Simulation summary

Q: What does rVV10 give for MnCo3 in P-6m2 (on the lattice of WCo3)?
A: The orbital magnetic moment of the most magnetic element is 0.004 μ_B.

Task: estimate the GGA-PBEsol result for ScFeC2 in Amm2.
Answer: orbital magnetic moment of the most magnetic element 0.024 μ_B